DFT results

| Formula | Symmetry | Theory | Mean free path of electrons at 300 K in r2SCAN, with any correction for spin-orbit coupling [nm] | Phonon-limited resistivity at 300 K in r2SCAN, with any correction for spin-orbit coupling [μΩ cm] |
|---|---|---|---|---|
| monoclinic NaCa2C6S2 | P21/m | phonons alone in r2SCAN, at 300 K | 34.5 | 8.94 |